Calculations on CaY2GaO (space group P4/mmm) with r2SCAN meta-GGA yield a 4d-projected electron count per Y site in the occupied bands of 2.0, an occupied Y 4d band center relative to the Fermi level of -2.43 eV, a 4s-projected electron count per Ga site in the occupied bands of 1.3, an occupied Ga 4s band center relative to the Fermi level of -6.41 eV, a 4p-projected electron count per Ga site in the occupied bands of 2.9 and an occupied Ga 4p band center relative to the Fermi level of -1.89 eV.

With r2SCAN meta-GGA, we obtain for Te substituting for S (Te_S) (site 1 of 3) in Cu2ZnSnS4 (space group Pmn21, #31) (1 in every 16 substituted) an energy of substitution of 1.05 eV.

With PET-MAD-S 1.6+D3(BJ) (machine-learned potential), we obtain for InAl3Sb2As2 (space group Cm, #8) ((010)-plane biaxial strain: +0.8%) an atomic volume of 27.2 Å³ per atom.

With r2SCAN with HSE06 band edges, we obtain for Mg substituting for Ga (Mg_Ga) in Ag2GaBS4 (space group I-4, #82) (growth conditions most conducive to defect formation) a charge-state 0 formation energy (EF at the VB maximum) of 1.14 eV and a charge-state -1 formation energy (EF at the VB maximum) of 1.28 eV.

Calculations on 2H-TaS2 (under uniaxial strain of +2.4% in the [1-100] direction, other dimensions fixed) with r2SCAN+D3(BJ) yield a density of states within about 0.2 eV of the Fermi energy of 0.788 states/eV per atom, a strain energy of 7.329 meV per atom and a uniaxial stress (tension positive) of 4.821 GPa.

Calculations on CoGe2F6 (space group C2/c, #15) with r2SCAN+U yield a net spin moment of 0.33 Bohr magnetons per atom.

Calculations on Ag2NiTi2S6 (space group P-31m, #162) with r2SCAN meta-GGA yield a shortest Ni–S bond length of 2.41 Å, a shortest Ti–S bond length of 2.45 Å and a shortest Ag–S bond length of 2.74 Å.

Calculations on BiPdF6 (space group Fm-3m) with r2SCAN meta-GGA yield a real part ε1 of the complex permittivity for 633 nm light of 2.4 and an imaginary dielectric function ε2(633 nm) of 0.36.

With r2SCAN meta-GGA, we obtain for Ta2FeRu5B2 (space group P4/mbm, #127) a maximum integrated spin magnetization within an atomic sphere of 3.23 μB, a splitting between spin-up and spin-down bands averaged over the top 1 eV of filled states of 0.019 eV, a mean spin-splitting energy over the first 1 eV of the unoccupied bands of 0.018 eV, a largest transport spin polarization of 0.0 % and an altermagnetic stabilisation energy, min E_other − min EAM of 16 meV per magnetic atom.

Calculations on Mo3CoB3 (space group Cmcm) with r2SCAN meta-GGA yield a C44 of 202 GPa, a C55 of 236 GPa and a C66 of 232 GPa.

Calculations on RbSrCO3F (space group P-6m2, #187) with DFT (PBEsol) yield a lowest optical phonon frequency at Γ (imaginary shown as negative) of 85.18 cm^-1, an average high-frequency dielectric constant of 2.446, a n∞ (orientational average) of 1.564 and a signed birefringence (nε − nω) of -0.117.

Calculations on BaAlGeH (space group P3m1, #156) with r2SCAN meta-GGA yield a calculated bandgap energy of 1.02 eV.